Calculated properties

V6Cr5Ir (Immm)
functional: r²SCAN
N(EF) including spin-orbit coupling: 0.58 per eV per atom
E_coh with spin-orbit coupling: 4.47 eV/atom

Y3Pd2Sn3 (P-62m, #189)
functional: r²SCAN
N(EF) including spin-orbit coupling: 0.46 per eV per atom

Mg2UNb3N6 (C2/m)
functional: r²SCAN
N(EF) including spin-orbit coupling: 0.10 per eV per atom

Hf2MoB6 (P6/mmm, #191)
functional: r²SCAN
N(EF) including spin-orbit coupling: 0.28 per eV per atom